First-principles data

InPbSb in R3m, keeping the InSnSb lattice | PBEsol | density of electronic states g(E) within roughly 0.2 eV on either side of the Fermi level: 0.452 states/eV per atom
KLaS2 in R-3m | r²SCAN+rVV10 | energy above hull (E_hull): 0.0 meV/atom | cohesive energy Ec: 5.03 eV atom⁻¹ | density ρ: 3.51 g/cc